Simulation summary

[r²SCAN+rVV10] Ba3(BO3)P [P63/mmc, No. 194]: unit cell volume (16 atoms) = 352.6 Å³
[r²SCAN] Pd5Bi3 [Cmcm, No. 63]: cell volume (32 atoms) = 618.6 Å³, volume per atom = 19.33 Å³
[r²SCAN+rVV10] Ca2LaInSe4 [P2/m, No. 10]: unit cell volume (8 atoms) = 225.0 Å³, volume per atom = 28.13 Å³
[rev-vdW-DF2] W2TiS5Te [Cm, No. 8]: cell volume (Z = 2) = 354.9 Å³, volume per atom = 19.72 Å³
[GGA-PBEsol] orthorhombic tridymite (silica) [C2221, No. 20]: cell volume V = 369.5 Å³, number of formula units Z = 8
[GGA-PBEsol] Au2CuSn [R3m, No. 160]: unit cell volume (hexagonal axes, Z = 3) = 221.8 Å³, volume per atom = 18.48 Å³
[GGA-PBEsol] Au3Pd [Pmmn, No. 59]: unit-cell volume = 130.8 Å³, number of formula units Z = 2
[LDA] ZrSnSe4 [C2/m]: cell volume V = 290.6 Å³, number of atoms in the cell = 12, volume per atom = 24.22 Å³
[GGA-PBEsol] GeSiO4 [Cc, No. 9]: unit cell volume = 888.6 Å³, number of atoms in the cell = 48, volume per atom = 18.51 Å³
[RPBE] RbAgCuBr4 [P42/mmc, No. 131]: cell volume = 522.9 Å³, number of atoms in the cell = 14
[r²SCAN+rVV10] RbAuBr3Cl [Pc]: unit cell volume = 373.9 Å³, number of atoms in the cell = 12, volume per atom = 31.16 Å³
[r²SCAN+rVV10] CdAt2 [R-3m]: unit cell volume (hexagonal axes, 9 atoms) = 348.6 Å³
[LDA] Zn2C [P-3m1, No. 164]: cell volume V = 35.77 Å³, number of atoms in the cell = 3
[MACE-MPA-0 (machine-learned potential)] La2YLuO6 [R3, No. 146]: unit-cell volume (hexagonal axes, 30 atoms) = 478.2 Å³
[GGA-PBEsol] CaScB4 [P6/mmm, No. 191]: unit cell volume = 64.99 Å³, number of formula units Z = 1
[r²SCAN] FeNiSb4 [P2/m]: unit-cell volume (Z = 1) = 125.0 Å³
[r²SCAN] Heusler LiAg2In: cell volume V (Z = 4) = 284.0 Å³, volume per atom = 17.75 Å³
[r²SCAN] BaCoRh4P2 [Immm, No. 71]: conventional cell volume (Z = 2) = 251.0 Å³
[SevenNet-0 (machine-learned potential)] RuTaO4 [P21/c, No. 14]: cell volume (12 atoms) = 126.2 Å³, volume per atom = 10.52 Å³
[GGA-PBEsol] Ce2O2S [P-3m1, No. 164]: volume of the conventional unit cell (Z = 1) = 88.36 Å³
[r²SCAN] Ru4PtAl5 [P4/mmm, No. 123]: cell volume V (Z = 1) = 134.3 Å³, volume per atom = 13.43 Å³
[GGA-PBEsol] Au2SbSn [Pm, No. 6]: unit cell volume = 87.07 Å³, number of formula units Z = 1
[r²SCAN] Ba2AuSe [Cmcm, No. 63]: unit-cell volume (16 atoms) = 569.2 Å³, volume per atom = 35.58 Å³
[r²SCAN] GdCoC4 [Cmmm, No. 65]: conventional cell volume (Z = 2) = 140.5 Å³
[TM] L21 ScPt2In: volume of the conventional unit cell (Z = 4) = 277.6 Å³
[GGA-PBEsol] B3 beryllium telluride: volume of the conventional unit cell (Z = 4) = 176.8 Å³
[r²SCAN+rVV10] Na3LaI3Br3 [R3, No. 146]: unit cell volume (hexagonal axes) = 1060 Å³, number of atoms in the cell = 30
[PBE+U] Ca3TiMn2O9 [P-3m1, No. 164]: conventional cell volume = 344.4 Å³, number of formula units Z = 2
[r²SCAN] HfNb [Fd-3m, No. 227]: unit cell volume = 317.8 Å³, number of atoms in the cell = 16, volume per atom = 19.86 Å³
[r²SCAN+U+rVV10] Fe2OsCl8 [P1, No. 1]: unit-cell volume = 253.1 Å³, number of formula units Z = 1, volume per atom = 23.01 Å³
[rVV10] Pt3TeSe5 [R3]: unit cell volume (hexagonal axes) = 610.3 Å³, number of atoms in the cell = 27
[GGA-PBE] rock-salt BaTe [Fm-3m]: unit cell volume (8 atoms) = 354.3 Å³